Simulation summary

We ran r2SCAN+rVV10 on triclinic C13H11ClO4 in P-1, no. 2 and found that its hole mass (along a) is 2.0 m_e. We ran r2SCAN+SOC on monoclinic K2ZrSe2S in C2/c, no. 15 and found that its r2SCAN gap with the coupling is 1.88 eV. We ran r²SCAN on monoclinic Sr2Ru2Ge2N in C2/m, no. 12 and found that its field gradient Vzz (N) is -2.96 ×10²¹ V/m², its field gradient's asymmetry (N) is 0.61, its quadrupole coupling size (N) is 1.46 MHz and its highest NQR line (N) is 1.32 MHz. When cubic BP(100)/cubic NaCl(100), fit 2 is calculated with r2SCAN+rVV10, the shortest distance across is 3.06 Å. When chalcopyrite LiGaTe2 in I-42d, no. 122 is calculated with r²SCAN, the lattice thermal conductivity in its best direction at 300 K by the Boltzmann equation in r2SCAN is 8.18 W/(m K). We ran r²SCAN on the (101) surface of La5Ga in C2/m and found that its surface energy is 0.68 J/m². When monoclinic Na2CaPuO4 in P2/m, no. 10 is calculated with r2SCAN shifted to the HSE06 gap, the refractive index at 589 nm (at 39° from a) is 1.76, the refractive index at 589 nm (along b) is 1.91 and the refractive index at 589 nm (at 20° from c) is 1.94. We ran r2SCAN+rVV10 on monoclinic KCeGeSe4 in P2_1, no. 4 and found that its elastic constant (C46) is 0.2 GPa. We ran PET-MAD-S 1.6 (machine-learned potential) on trigonal HfSn4Se10 in P-3m1, no. 164 (remark: doubtful: it includes the strain energy of another functional's geometry) and found that its formation energy is -0.63 eV per atom. We ran r²SCAN on cubic Mg6Ni16Si7 in Fm-3m, no. 225 and found that its field gradient Vzz (Mg) is 1.02 ×10²¹ V/m², its field gradient's asymmetry (Mg) is 0.00, its quadrupole coupling size (Mg) is 4.92 MHz and its highest NQR line (Mg) is 1.48 MHz. When alpha-SrSiO3 in C2/c, no. 15 is calculated with r²SCAN, the electron effective mass is 0.48 electron masses. We ran DD-r2SCANH on trigonal CsNaPH in P3m1, no. 156 (at 3 GPa) and found that its calculated smallest direct gap is 3.283 eV. We ran r2SCAN+SOC on triclinic Ge5Si11 in P1, no. 1 (remark: The undoped crystal's own electrons and holes change the coefficient by 10 μV/K or more up to 10¹⁹ per cm³ at 900 K, and the second set's often at heavier doping and lower temperature too. Those values hang on the gap, and on giving electrons and holes the same relaxation time. r2SCAN usually makes a gap too narrow. HSE06 gives these bands a gap of 1.03 eV) and found that its undoped Seebeck coefficient with scattering by density of states (600 K) is 129 μV/K and its undoped Seebeck coefficient with scattering by density of states (900 K) is 101 μV/K. We ran r2SCAN+U on triclinic ZnCo(PO4)(OH) in P-1, no. 2 and found that its shear modulus is 31.1 GPa, its Young's modulus is 79.3 GPa, its Poisson ratio is 0.27, its density is 3.70 g/cm³, its hydrostatic bulk modulus is 53.9 GPa and its universal anisotropy index is 1.0. We ran r2SCANh on monoclinic Mg2Sn3GeO6 in Cm, no. 8 and found that its median energy of the optical transitions is 6.056 eV. We ran r2SCAN+rVV10 on the neutral V_Cd defect in cubic Mg3CdTe4 in P-43m, no. 215 (Cd-rich) and found that its formation energy is 3.47 eV. When a (010) slab of orthorhombic CaPb2Te3 in Immm, no. 71 (16.0 Å film) is calculated with HSE06, the mean distance to the nearest neighbour is 3.137 Å, the distance between the film's outermost nuclei is 13.02 Å and the shortest distance between two atoms is 3.060 Å. When monoclinic La5Nb2O12 in C2/m, no. 12 is calculated with r2SCAN shifted to the HSE06 gap, the refractive index at 589 nm (along c) is 1.90, the refractive index at 589 nm (along b) is 2.07 and the refractive index at 589 nm (perpendicular to the bc plane) is 2.17. When CaSnSiO5 in C2/c is calculated with GW (G0W0@r2SCAN), the calculated band gap is 6.34 eV. When rhombohedral Ba3MgRhO6 in R-3c, no. 167 is calculated with r²SCAN, the volume is 15.3 Å³ per atom. We ran r²SCAN on Zr6Ti4Al3Sb3 in P-62m and found that its states at Fermi level with spin-orbit coupling is 0.53 per eV per atom. When orthorhombic Mg11Pd4Pt9 in Cmmm, no. 65 is calculated with r²SCAN, the nearest neighbours (Mg–Pd) is 2.66 Å, the nearest neighbours (Pd–Pt) is 2.67 Å and the nearest neighbours (Mg–Pt) is 2.69 Å. When monoclinic LaAlSe2 in Pm, no. 6 is calculated with r²SCAN, the isochoric specific heat at 298 K is 0.292 J/(g K). When HfTi3N4 in Cmmm is calculated with r²SCAN, the vibrational free energy (50 K) is 68 meV/atom, the vibrational free energy (100 K) is 67 meV/atom, the vibrational free energy (200 K) is 60 meV/atom, the vibrational free energy (298 K) is 46 meV/atom, the vibrational free energy (600 K) is -34 meV/atom and the vibrational free energy (1000 K) is -196 meV/atom.